{"compound": "SrCa5P3At3", "space_group": "Cm", "system": "under 1.5 GPa pressure", "method": "DFT-r2SCAN", "lowest optical phonon frequency at Γ (imaginary shown as negative) [1/cm]": 54.34, "orientationally averaged electronic relative permittivity εr,∞": 5.807, "polarization-averaged long-wavelength refractive index": 2.410}
{"compound": "HfTaIn4", "space_group": "P4/mmm", "system": "+1% biaxial strain in the (001) plane", "method": "DFT-HSE06", "lowest optical phonon frequency at Γ (imaginary shown as negative) [1/cm]": 61.21}
{"compound": "Hf4FeAl2O", "space_group": "P-3m1", "method": "SevenNet-0 (machine-learned potential)", "lowest optical phonon frequency at Γ (imaginary shown as negative) [1/cm]": 39.44}
{"compound": "GaSiO3", "space_group": "P-31m", "system": "+1.5% shear strain between [0001] and [11-20]", "method": "r2SCAN+D4", "lowest optical phonon frequency at Γ (imaginary shown as negative) [1/cm]": 190.2, "orientationally averaged electronic relative permittivity εr,∞": 3.294, "polarization-averaged long-wavelength refractive index": 1.815}